YAu3P [I4mm] by PET-OMAD-S (machine-learned potential) => unit cell volume 189.1 Å³, number of atoms in the cell 10, volume per atom 18.91 Å³
BaLa [P-6m2] by GGA-PBEsol => unit cell volume 84.49 Å³, number of atoms in the cell 2, volume per atom 42.25 Å³
Mg6WTeO12 [R-3] by SevenNet-l3i5 (machine-learned potential) => unit cell volume (hexagonal axes) 685.6 Å³, number of atoms in the cell 60
Cs2As2P [Fmmm] by vdW-DF3-opt1 => unit cell volume (Z = 8) 1476 Å³
dhcp Au by MACE-MPA-0 (machine-learned potential) => unit cell volume 72.36 Å³, number of atoms in the cell 4
Ta2Co [I4/mcm] by BLYP => cell volume 193.6 Å³, number of atoms in the cell 12, volume per atom 16.14 Å³
TlAgTe [Pnma] by r2SCAN+rVV10 => cell volume (Z = 4) 333.5 Å³
Al2Pd3 [Fmmm] by r²SCAN => volume of the conventional unit cell 286.4 Å³, number of formula units Z 4
Zn4SeTe3 [I-42m] by GGA-PBEsol => unit cell volume 422.9 Å³, number of atoms in the cell 16
CaMgZr2P4 [P4/mmm] by MACE-MPA-0 (machine-learned potential) => unit cell volume 157.3 Å³, number of atoms in the cell 8, volume per atom 19.66 Å³
ZrSn2O6 [P-31m] by OFR2 => volume of the conventional unit cell 110.0 Å³, number of formula units Z 1
K3Th2NpN6 [C2/m] by r²SCAN => volume of the conventional unit cell 438.5 Å³, number of formula units Z 2, volume per atom 18.27 Å³
CuAlBr4 [P-42c] by r2SCAN+rVV10 => cell volume V 333.6 Å³, number of formula units Z 2, volume per atom 27.80 Å³
Sb3S3O [P63/m] by SG4 => volume of the unit cell 323.2 Å³, number of atoms in the cell 14
Mo2STe3 [Pm] by r2SCAN+rVV10 => volume of the conventional unit cell 146.0 Å³, number of atoms in the cell 6
MgAuP [P4/nmm] by r²SCAN => unit cell volume (Z = 2) 106.9 Å³
CoRhBi2 [P-3m1] by r2SCAN+rVV10 => cell volume 82.08 Å³, number of formula units Z 1
TaVCo2Sn2 [Pm] by r²SCAN => unit cell volume (24 atoms) 399.6 Å³, volume per atom 16.65 Å³
SbOF3 [I-43m] by r2SCAN+D4 => unit-cell volume (40 atoms) 546.4 Å³
YCrTeO6 [P-31c] by r2SCAN+U => conventional cell volume 220.9 Å³, number of atoms in the cell 18
SrGa2S4 [Fddd] by r2SCAN+D4 => unit-cell volume 5217 Å³, number of atoms in the cell 224
Ta6Te3S [Amm2] by rev-vdW-DF2 => volume of the conventional unit cell 433.1 Å³, number of formula units Z 2
Mn2NF [Cm] by r²SCAN => conventional cell volume 98.64 Å³, number of formula units Z 2
Sc2H [P-3m1] by GGA-PBE => unit cell volume 48.87 Å³, number of atoms in the cell 3